{"formula": "Mg3TaO4", "sg": "Cmmm", "xc": "TASK", "density of electronic states g(E) within roughly 0.4 eV on either side of the Fermi level [states/eV per atom]": 0.281}
{"formula": "La5P4Sb", "sg": "C2/m", "xc": "BLYP", "density of electronic states g(E) within roughly 0.4 eV on either side of the Fermi level [states/eV per atom]": 0.188}
{"formula": "V2Se", "sg": "P4/nmm", "xc": "MS-PBEl", "density of electronic states g(E) within roughly 0.4 eV on either side of the Fermi level [states/eV per atom]": 0.760}
{"formula": "SrAu2Ag2", "sg": "I4/mmm", "case": "Pb incorporated on the Ag sublattice, substitution level 1/10", "xc": "rev-vdW-DF2", "density of electronic states g(E) within roughly 0.4 eV on either side of the Fermi level [states/eV per atom]": 0.368}
{"formula": "CrPt9Cu2", "sg": "P4/mmm", "xc": "PBEsol", "density of electronic states g(E) within roughly 0.4 eV on either side of the Fermi level [states/eV per atom]": 1.018, "spin polarization P close to the Fermi level [%]": 16.10, "maximum atom-resolved spin moment [μB]": 2.377}
{"formula": "ZrPtSi", "sg": "P63mc", "case": "Cu substituting for Pt, 1 in 12", "xc": "r2SCAN+rVV10", "density of electronic states g(E) within roughly 0.4 eV on either side of the Fermi level [states/eV per atom]": 0.278}
{"formula": "MgIrCuAl", "sg": "F-43m", "case": "neutral Al vacancy, 32 atoms per supercell", "xc": "MS-B86bl", "remark": "doubtful", "density of electronic states g(E) within roughly 0.4 eV on either side of the Fermi level [states/eV per atom]": 0.314}
{"formula": "ZrSiTe", "sg": "P4/nmm", "xc": "vdW-DF-C09", "density of electronic states g(E) within roughly 0.4 eV on either side of the Fermi level [states/eV per atom]": 0.242}